DFT results

When the 99Ru Mössbauer spectrum of Ni2RuAl3 in P4/mmm is calculated with DFT (r2SCAN), the Ru IS vs. Ru metal is -0.38 mm/s, the electric quadrupole interaction parameter eQV_zz for ruthenium is 0.38 mm/s, the electric field gradient (EFG) V_zz at ruthenium nuclei is 4.96 ×10²¹ V/m² and the Ru-site field-gradient asymmetry parameter is 0.00.
We ran DFT (r2SCAN) on the 99Ru Mössbauer effect in Sr2LaRuO6 in C2/m and found that its Ru IS vs. Ru metal is 0.07 mm/s, its electric quadrupole interaction parameter eQV_zz for ruthenium is -0.04 mm/s, its electric field gradient (EFG) V_zz at ruthenium nuclei is -0.57 ×10²¹ V/m² and its Ru-site field-gradient asymmetry parameter is 0.71.
When the 99Ru Mössbauer effect in ZrRuSi in Pnma is calculated with DFT (r2SCAN), the Ru IS vs. Ru metal is -0.19 mm/s, the electric quadrupole interaction parameter eQV_zz for ruthenium is 0.41 mm/s, the electric field gradient (EFG) V_zz at ruthenium nuclei is 5.25 ×10²¹ V/m² and the Ru-site field-gradient asymmetry parameter is 0.70.
When the 99Ru Mössbauer spectrum of Zr3CoRu2 in P4/mmm is calculated with DFT (r2SCAN), the Ru IS vs. Ru metal is -0.01 mm/s, the electric quadrupole interaction parameter eQV_zz for ruthenium is 0.02 mm/s, the electric field gradient (EFG) V_zz at ruthenium nuclei is 0.29 ×10²¹ V/m² and the Ru-site field-gradient asymmetry parameter is 0.00.
We ran DFT (r2SCAN) on the 99Ru Mössbauer effect in Sr2RuN3 in C2/c and found that its Ru IS vs. Ru metal is 0.19 mm/s, its electric quadrupole interaction parameter eQV_zz for ruthenium is 0.73 mm/s, its electric field gradient (EFG) V_zz at ruthenium nuclei is 9.44 ×10²¹ V/m² and its Ru-site field-gradient asymmetry parameter is 0.70.
We ran DFT (r2SCAN) on the 99Ru Mössbauer effect in VRuB2 in Pmc21 and found that its Ru IS vs. Ru metal is -0.29 mm/s, its electric quadrupole interaction parameter eQV_zz for ruthenium is 0.50 mm/s, its electric field gradient (EFG) V_zz at ruthenium nuclei is 6.50 ×10²¹ V/m² and its Ru-site field-gradient asymmetry parameter is 0.90.
When the 99Ru Mössbauer effect in MnRuAs in Pnma is calculated with DFT (r2SCAN), the Ru IS vs. Ru metal is -0.49 mm/s, the electric quadrupole interaction parameter eQV_zz for ruthenium is -0.24 mm/s and the electric field gradient (EFG) V_zz at ruthenium nuclei is -3.04 ×10²¹ V/m².
We ran DFT (r2SCAN) on the 99Ru Mössbauer effect in LaNbRu in P4/nmm and found that its Ru IS vs. Ru metal is 0.32 mm/s, its electric quadrupole interaction parameter eQV_zz for ruthenium is 0.18 mm/s, its electric field gradient (EFG) V_zz at ruthenium nuclei is 2.33 ×10²¹ V/m² and its Ru-site field-gradient asymmetry parameter is 0.00.
When the 99Ru Mössbauer effect in ScZrNiRu in Pmmm is calculated with DFT (r2SCAN), the Ru IS vs. Ru metal is 0.08 mm/s, the electric quadrupole interaction parameter eQV_zz for ruthenium is -0.40 mm/s, the electric field gradient (EFG) V_zz at ruthenium nuclei is -5.16 ×10²¹ V/m² and the Ru-site field-gradient asymmetry parameter is 0.88.
We ran DFT (r2SCAN) on the 99Ru Mössbauer spectrum of Ru2NbGa in P4/mmm and found that its Ru IS vs. Ru metal is -0.29 mm/s, its electric quadrupole interaction parameter eQV_zz for ruthenium is -0.49 mm/s, its electric field gradient (EFG) V_zz at ruthenium nuclei is -6.38 ×10²¹ V/m² and its Ru-site field-gradient asymmetry parameter is 0.00.
When the 99Ru Mössbauer effect in Y4RuSn in C2/c is calculated with DFT (r2SCAN), the Ru IS vs. Ru metal is 0.17 mm/s, the electric quadrupole interaction parameter eQV_zz for ruthenium is -0.94 mm/s, the electric field gradient (EFG) V_zz at ruthenium nuclei is -12.1 ×10²¹ V/m² and the Ru-site field-gradient asymmetry parameter is 0.25.
When the 99Ru Mössbauer spectrum of TaVRu in P4/nmm is calculated with DFT (r2SCAN), the Ru IS vs. Ru metal is 0.04 mm/s, the electric quadrupole interaction parameter eQV_zz for ruthenium is -0.14 mm/s, the electric field gradient (EFG) V_zz at ruthenium nuclei is -1.79 ×10²¹ V/m² and the Ru-site field-gradient asymmetry parameter is 0.00.